Within r2SCAN, La₁₂InSn₃ in No. 123 is found to have a shear modulus of 24.6 GPa, a modulus of elasticity of 61.1 GPa, a Poisson's ratio ν of 0.24, a mass density of 6.86 g/cm³, a bulk modulus (K) of 39.5 GPa and a universal anisotropy index A^U of 0.32.
LaMg₂Cu in No. 63 was studied in r2SCAN, where its unscreened intraband plasma energy equals 3.40 eV, its unscreened plasma energy (minimum over polarisation directions) equals 3.09 eV, its lowest plasmon excitation energy equals 11.37 eV, its quasi-static Q_LSPR (−ε1/ε2) at 633 nm equals 0.55, its opaque-surface solar absorptance α_sol equals 35 % and its daylight transmission at 10 nm thickness equals 23 %.
A (310)-oriented surface of ZnSc₂S₄ thiospinel was studied in r2SCAN, where its surface energy σ equals 0.8 J/m².
Within HSE06, the Cd(Al) defect (next to 2 Al, 3 Mg and 6 Zr) in MgZrAl in No. 189 (site fraction 1/9) is found to have an electronic DOS in a window of about ±0.4 eV centered on the Fermi energy of 0.441 states/eV per atom.